Computed values

According to r2SCAN+rVV10, MgBeSi2O3N2 (P63/mmc) has a hole self-trapping energy of 1.03 eV and a self-trapped hole (STH) level above E_v of 2.14 eV.
According to r2SCAN+rVV10, the rubidium yttrium telluride RbYTe2 (P63/mmc) (remark: no self-trapped carrier was found) has a hole self-trapping energy of 0.00 eV.